Calculated properties

Calculations on NiAs-type PtPb (spin-orbit: if heavy) with Ziman's formula (on r²SCAN's electron-phonon coupling, with PBEsol's spin-orbit correction) yield a r2SCAN phonon-limited temperature coefficient of resistivity α at 300 K with any correction for spin-orbit coupling of 0.340 % per K.
Calculations on Ga1 Rh1 Ta1 in Pnma (spin-orbit: if heavy) with Ziman's formula (on r²SCAN's electron-phonon coupling, with PBEsol's spin-orbit correction) yield a r2SCAN phonon-limited temperature coefficient of resistivity α at 300 K with any correction for spin-orbit coupling of 0.349 % per K.